DFT results

We ran vdW-DF-cx on a 2D sheet of monoclinic NbMoSe4 in Cm, No. 8 (2-layer slab) and found that its cleavage energy Ecl is 0.47 J m⁻².